Calculated properties

With r2SCAN, we obtain for Ti2Pd2InGa (space group P-6m2) a ρ(300 K) of 45.2 uOhm cm.

Calculations on Hf₂S (space group P6₃/mmc) with PBEsol+SOC yield a ρ(300 K) of 45.0 uOhm cm.

Calculations on Mo₂RhPt (space group Pmm2) with PBEsol+SOC yield a ρ(300 K) of 11.0 uOhm cm.

With r2SCAN, we obtain for YRhC₂ (space group Amm2) a ρ(300 K) of 48.6 uOhm cm.

With r2SCAN, we obtain for Ti₂Si (space group P4/nmm) a ρ(300 K) of 45.5 uOhm cm.

With PBEsol, we obtain for Ga₂Zn (space group C2/m) a ρ(300 K) of 8.3 uOhm cm.

Calculations on Hf₃Cu₄Si₂ (space group P-62m) with PBEsol+SOC yield a ρ(300 K) of 59.0 uOhm cm.

With PBEsol, we obtain for D019 Fe3Sn (space group P63/mmc) a ρ(300 K) of 21.0 uOhm cm.

With r2SCAN, we obtain for Cu₃AsS₄ (space group P-43m) a ρ(300 K) of 72.0 uOhm cm.

Calculations on Ti₄CN₃ (space group P2/c) with PBEsol yield a ρ(300 K) of 18.0 uOhm cm.

Calculations on cubic perovskite SrFeO3 (space group Pm-3m) with PBEsol yield a ρ(300 K) of 21.0 uOhm cm. Experimentally, it has a resistivity of 2000 μΩ cm (300 K).

Calculations on Sr₃Ca₂Al₉ (space group R-3m) with r2SCAN yield a ρ(300 K) of 36.0 uOhm cm.

Calculations on Ti₄VC₅ (space group I4/m) with r2SCAN yield a ρ(300 K) of 25.8 uOhm cm.

Calculations on InZr₃N₂ (space group P6₃/mmc) with r2SCAN yield a ρ(300 K) of 89.8 uOhm cm.

With PBEsol, we obtain for YCuZnAl₂ (space group I4mm) a ρ(300 K) of 10.4 uOhm cm.

With PBEsol, we obtain for beta-Nb₂C (space group P-31m) a ρ(300 K) of 34.4 uOhm cm. In experiments on Nb2C (hcp, P63/mmc), the resistivity is 65 μΩ cm (298 K).